orthorhombic GaRh2Zr2 (space group No. 71)
functional: r2SCAN meta-GGA
interband contribution to ε2 at 3 eV: 17
interband contribution to ε2 at 5 eV: 12

Zr2PdAu3Al2 (space group P3m1)
functional: r2SCAN meta-GGA
interband contribution to ε2 at 3 eV: 18
interband contribution to ε2 at 5 eV: 12

YSc4Al5 (space group P4/mmm)
functional: r2SCAN meta-GGA
interband contribution to ε2 at 3 eV: 15
interband contribution to ε2 at 5 eV: 5.4

monoclinic La2Ni3Zn2 (space group No. 12)
functional: r2SCAN meta-GGA
interband contribution to ε2 at 0.5 eV: 56
interband contribution to ε2 at 0.75 eV: 35
interband contribution to ε2 at 1 eV: 38
interband contribution to ε2 at 1.25 eV: 32
interband contribution to ε2 at 1.5 eV: 20
interband contribution to ε2 at 2 eV: 17

Zr3Co2NiAl3 (space group P-62m)
functional: r2SCAN meta-GGA
interband contribution to ε2 at 0.5 eV: 26
interband contribution to ε2 at 0.75 eV: 22
interband contribution to ε2 at 1 eV: 25
interband contribution to ε2 at 1.25 eV: 33
interband contribution to ε2 at 1.5 eV: 33
interband contribution to ε2 at 2 eV: 34

monoclinic In3Mg4Pd2 (space group No. 12)
functional: r2SCAN meta-GGA
interband contribution to ε2 at 0.5 eV: 86
interband contribution to ε2 at 0.75 eV: 58
interband contribution to ε2 at 1 eV: 40
interband contribution to ε2 at 1.25 eV: 29
interband contribution to ε2 at 1.5 eV: 28
interband contribution to ε2 at 2 eV: 19

cubic InMnNiPt (space group No. 216)
functional: r2SCAN meta-GGA
interband contribution to ε2 at 3 eV: 8.3
interband contribution to ε2 at 5 eV: 6.6

Ni12Pd2Si7 (space group P-6)
functional: r2SCAN meta-GGA
interband contribution to ε2 at 3 eV: 9.7
interband contribution to ε2 at 5 eV: 9.0

Fe7Ir (space group Im-3m)
functional: r2SCAN meta-GGA
interband contribution to ε2 at 0.5 eV: 69
interband contribution to ε2 at 0.75 eV: 40
interband contribution to ε2 at 1 eV: 31
interband contribution to ε2 at 1.25 eV: 30
interband contribution to ε2 at 1.5 eV: 25
interband contribution to ε2 at 2 eV: 20

kuramite Cu3S4Sn
functional: r2SCAN meta-GGA
interband contribution to ε2 at 3 eV: 3.6
interband contribution to ε2 at 5 eV: 6.9

bcc potassium
functional: r2SCAN meta-GGA
interband contribution to ε2 at 3 eV: 0.04
interband contribution to ε2 at 5 eV: 0.07

rhombohedral Ba2GaGePt6 (space group No. 166)
functional: r2SCAN meta-GGA
interband contribution to ε2 at 0.5 eV: 48
interband contribution to ε2 at 0.75 eV: 37
interband contribution to ε2 at 1 eV: 21
interband contribution to ε2 at 1.25 eV: 17
interband contribution to ε2 at 1.5 eV: 19
interband contribution to ε2 at 2 eV: 17

ZrAuZn2 (space group F-43m)
functional: r2SCAN meta-GGA
interband contribution to ε2 at 3 eV: 18
interband contribution to ε2 at 5 eV: 9.2

MgRu6P4 (space group P-6m2)
functional: r2SCAN meta-GGA
interband contribution to ε2 at 3 eV: 14
interband contribution to ε2 at 5 eV: 13

Au2HfGa (space group I4/mmm)
functional: r2SCAN meta-GGA
interband contribution to ε2 at 3 eV: 12
interband contribution to ε2 at 5 eV: 8.0

rhombohedral S3Sc8Se4Si (space group No. 166)
functional: r2SCAN meta-GGA
interband contribution to ε2 at 3 eV: 4.4
interband contribution to ε2 at 5 eV: 8.1

tetragonal Rh5Ru4V4 (space group No. 87)
functional: r2SCAN meta-GGA
interband contribution to ε2 at 3 eV: 29
interband contribution to ε2 at 5 eV: 6.9

orthorhombic ordered Ta0.5Nb0.5Pt (space group No. 65)
functional: r2SCAN meta-GGA
interband contribution to ε2 at 0.5 eV: 20
interband contribution to ε2 at 0.75 eV: 21
interband contribution to ε2 at 1 eV: 27
interband contribution to ε2 at 1.25 eV: 32
interband contribution to ε2 at 1.5 eV: 36
interband contribution to ε2 at 2 eV: 33

monoclinic GaMgZn3 (space group No. 11)
functional: r2SCAN meta-GGA
interband contribution to ε2 at 0.5 eV: 91
interband contribution to ε2 at 0.75 eV: 84
interband contribution to ε2 at 1 eV: 73
interband contribution to ε2 at 1.25 eV: 56
interband contribution to ε2 at 1.5 eV: 46
interband contribution to ε2 at 2 eV: 36

cubic BRh6SiY2 (space group No. 225)
functional: r2SCAN meta-GGA
interband contribution to ε2 at 0.5 eV: 4.4
interband contribution to ε2 at 0.75 eV: 3.5
interband contribution to ε2 at 1 eV: 13
interband contribution to ε2 at 1.25 eV: 25
interband contribution to ε2 at 1.5 eV: 37
interband contribution to ε2 at 2 eV: 28

tetragonal RhTi4Zn (space group No. 123)
functional: r2SCAN meta-GGA
interband contribution to ε2 at 0.5 eV: 39
interband contribution to ε2 at 0.75 eV: 45
interband contribution to ε2 at 1 eV: 35
interband contribution to ε2 at 1.25 eV: 32
interband contribution to ε2 at 1.5 eV: 28
interband contribution to ε2 at 2 eV: 31

orthorhombic AlSn3Sr4 (space group No. 25)
functional: r2SCAN meta-GGA
interband contribution to ε2 at 0.5 eV: 5.3
interband contribution to ε2 at 0.75 eV: 6.3
interband contribution to ε2 at 1 eV: 10
interband contribution to ε2 at 1.25 eV: 9.7
interband contribution to ε2 at 1.5 eV: 11
interband contribution to ε2 at 2 eV: 13

hexagonal Al5Ba3SnSr2 (space group No. 187)
functional: r2SCAN meta-GGA
interband contribution to ε2 at 3 eV: 15
interband contribution to ε2 at 5 eV: 4.3

tetragonal GaGeRh2Sr (space group No. 129)
functional: r2SCAN meta-GGA
interband contribution to ε2 at 0.5 eV: 43
interband contribution to ε2 at 0.75 eV: 62
interband contribution to ε2 at 1 eV: 37
interband contribution to ε2 at 1.25 eV: 25
interband contribution to ε2 at 1.5 eV: 22
interband contribution to ε2 at 2 eV: 15